Simulation summary

r²SCAN gives ErPdSn (P-62m) a unscreened plasma energy of free electrons of 3.22 eV, a least unscreened plasma energy over polarisations of 2.69 eV, a lowest plasmon of 14.23 eV, a plasmonic quality −ε1/ε2 at 633 nm of 0.12, a sunlight absorbed by an opaque piece of 47 % and a daylight through a 10 nm film of 29 %. r²SCAN gives LaNi2Au (Pmma) a unscreened plasma energy of free electrons of 3.29 eV, a least unscreened plasma energy over polarisations of 3.24 eV, a lowest plasmon of 11.57 eV, a plasmonic quality −ε1/ε2 at 633 nm of 0.09, a sunlight absorbed by an opaque piece of 41 % and a daylight through a 10 nm film of 24 %. r²SCAN gives Ti2Ni2Ag (P4/mbm) a unscreened plasma energy of free electrons of 3.35 eV, a least unscreened plasma energy over polarisations of 3.06 eV, a lowest plasmon of 11.65 eV, a sunlight absorbed by an opaque piece of 44 %, a daylight through a 10 nm film of 19 % and a width of hyperbolic range of 0.00 eV. r²SCAN gives AgGa3 (Pm-3m) a unscreened plasma energy of free electrons of 10.39 eV, a lowest plasmon of 13.64 eV, a plasmonic quality −ε1/ε2 at 633 nm of 1.2, a sunlight absorbed by an opaque piece of 14 %, a daylight through a 10 nm film of 11 % and a mean interband ε2 from 800 to 2500 nm of 37. r²SCAN predicts that Fe4CoGa2 (R-3m) has a unscreened plasma energy of free electrons of 6.07 eV, a least unscreened plasma energy over polarisations of 5.63 eV, a lowest plasmon of 16.76 eV, a plasmonic quality −ε1/ε2 at 633 nm of 0.20, a sunlight absorbed by an opaque piece of 39 % and a daylight through a 10 nm film of 28 %. r²SCAN gives CaEuPb2 (P4/mmm) a unscreened plasma energy of free electrons of 4.51 eV, a least unscreened plasma energy over polarisations of 1.94 eV, a lowest plasmon of 11.31 eV, a plasmonic quality −ε1/ε2 at 633 nm of 0.58, a sunlight absorbed by an opaque piece of 37 % and a daylight through a 10 nm film of 43 %. r²SCAN gives La2Rh4AuAs3 (P-4m2) a unscreened plasma energy of free electrons of 3.23 eV, a least unscreened plasma energy over polarisations of 2.69 eV, a lowest plasmon of 13.81 eV, a sunlight absorbed by an opaque piece of 47 %, a daylight through a 10 nm film of 27 % and a width of hyperbolic range of 0.00 eV. r²SCAN predicts that LaMnRuC2 (I-4m2) has a unscreened plasma energy of free electrons of 3.61 eV, a least unscreened plasma energy over polarisations of 2.75 eV, a lowest plasmon of 11.92 eV, a sunlight absorbed by an opaque piece of 48 %, a daylight through a 10 nm film of 25 % and a width of hyperbolic range of 0.00 eV.